DFT results

double perovskite Ba2ScTaO6 [Fm-3m] by HSE06 -> total spin moment per formula unit 0.00 μB
CeTe [Fm-3m] by HSEsol -> total spin moment per formula unit 1.05 μB
intermetallic Mg₄Zr₃ [I4/mmm] by r2SCAN -> total spin moment per formula unit 0.59 μB
calcium magnesium tin telluride Ca₃MgSnTe₅ [P3m1] by r2SCAN -> total spin moment per formula unit 0.00 μB
Mn₈CoCa₈Si₇O₃₂ [Cm] by r2SCAN+U (remark: the magnetic order is undecided) -> total spin moment per formula unit 15.00 μB
Lu6WO12 [R-3] by r2SCAN+rVV10 -> total spin moment per formula unit 0.00 μB
NdYB2N4 [P1] by r2SCAN (remark: 4f moments left out) -> total spin moment per formula unit 0.00 μB
intermetallic Nb₂MnAu₉ [P4/mmm] by optB86b-vdW (remark: another spin order may be lower) -> total spin moment per formula unit 4.31 μB
palladium carbide Pd₆C [C2/c] by r2SCAN -> total spin moment per formula unit 0.00 μB
intermetallic FeNi₂Au [Immm] by r2SCAN (remark: the magnetic order is undecided) -> total spin moment per formula unit 4.47 μB
scandium magnesium cobalt silicide Sc₃MgCo₄Si₄ [Pm] by r2SCAN -> total spin moment per formula unit 0.00 μB
manganese zinc telluride MnZnTe₂ [R3m] by r2SCAN+rVV10 (remark: not the ground state) -> total spin moment per formula unit 5.0 μB
intermetallic Zr₃Tc₂Zn [P3̄m1] by r2SCAN -> total spin moment per formula unit 0.00 μB
CuNbTe2 [P21/m] by r2SCAN+rVV10 -> total spin moment per formula unit 0.00 μB
VBaN₂O₈ [C2/m] by r2SCAN (remark: another spin order may be lower) -> total spin moment per formula unit 1.00 μB
intermetallic YPdAg [Pmma] by r2SCAN -> total spin moment per formula unit 0.00 μB
intermetallic MnZn₁₂ [Im3̄] by mBEEF (remark: another spin order may be lower) -> total spin moment per formula unit 3.60 μB
Li₄Cr₃C₆O₁₈ [P1̄] by r2SCAN+U -> total spin moment per formula unit 10.00 μB
cesium potassium cobalt hydride Cs₂KCoH₆ [Fm3̄m] by r2SCAN -> total spin moment per formula unit 0.00 μB
SnTlTeCl [R3m] by r2SCAN -> total spin moment per formula unit 0.00 μB
platinum vanadium oxide Pt₃V₄O₁₃ [R3m] by PBE+U -> total spin moment per formula unit 0.00 μB
Nb2Co3Be12Ga2 [R-3m] by r2SCAN -> total spin moment per formula unit 0.00 μB
sodium cobalt sulfide Na₂CoS₂ [Ibam] by PBEsol+SOC (remark: other calculations of this phase find no net moment) -> total spin moment per formula unit 2.92 μB
LiFeScS3 [P6322] by r2SCAN+rVV10 -> total spin moment per formula unit 0.00 μB
L21 InTiCu₂ by r2SCAN -> total spin moment per formula unit 0.00 μB
RbSrAs [F-43m] by HSE06 -> total spin moment per formula unit 0.00 μB
rubidium vanadium molybdenum fluoride Rb₂VMoF₆ [Fm3̄m] by PBE -> total spin moment per formula unit 1.0 μB
Ni₂Co₂GeSi [P4mm] by LDA -> total spin moment per formula unit 0.00 μB
yttrium vanadium oxide Y₂VO₅ [C2/c] by HSE06 (remark: the magnetic order is undecided) -> total spin moment per formula unit 1.00 μB
Cs2AgSbBr6 double perovskite [Fm-3m] by r2SCAN+rVV10 -> total spin moment per formula unit 0.00 μB
hafnium tantalum nitride HfTaN [P3m1] by r2SCAN -> total spin moment per formula unit 0.00 μB
intermetallic CrFe₂Pd₈ [C2/m] by HSE06 (remark: not the ground state) -> total spin moment per formula unit 12.76 μB